Li₂HfZn₂In [I4/mmm, tetragonal] | DFT (r2SCAN) (remark: doubtful) | energy of mixing from Li2HfZn3 and Li2HfIn3 in the P4/mmm structure: 4.877 meV/atom